[DFT-HSE06] monoclinic ZrO2 (space group P21/c), interstitial Cl (remark: further charges may be stable): charge-state transition level (3+/+) referenced to the VBM = 1.35 eV, charge-state transition level (3+/+) under the CBM = 3.90 eV, charge-state transition level (+/−) referenced to the VBM = 1.96 eV, charge-state transition level (+/−) under the CBM = 3.30 eV
[DFT-HSE06] Zn2YLaAs2O2 (space group P4mm), Zn vacancy defect (Vac(Zn)) (remark: further charges may be stable): charge-state transition level (0/2−) referenced to the VBM = 0.19 eV, charge-state transition level (0/2−) under the CBM = 1.38 eV
[DD-RSH-CAM] GaAuS2 (space group Cc), S vacancy defect (Vac(S)), site 4a at 0.26 0.17 0.77 (remark: further charges may be stable): charge-state transition level (2+/0) referenced to the VBM = 0.28 eV, charge-state transition level (2+/0) under the CBM = 2.32 eV, charge-state transition level (0/−) referenced to the VBM = 1.84 eV, charge-state transition level (0/−) under the CBM = 0.76 eV, charge-state transition level (−/2−) referenced to the VBM = 2.54 eV, charge-state transition level (−/2−) under the CBM = 0.06 eV
[DFT-HSE06] β-lutetium disilicate, Zr substituting for Lu (Zr(Lu)): charge-state transition level (+/0) referenced to the VBM = 5.28 eV, charge-state transition level (+/0) under the CBM = 1.25 eV